Computed values

compound; symmetry; functional; formation energy [eV per atom]
TlBiSn6Te8; Fm-3m; r2SCAN+rVV10; -0.29
PdAu5Cu4; Cmmm; PBEsol; -0.08
Mg2Ir4InGe3; P-4m2; HSE06; -0.39
FrSbS2; C2/c; r2SCAN+rVV10; -0.83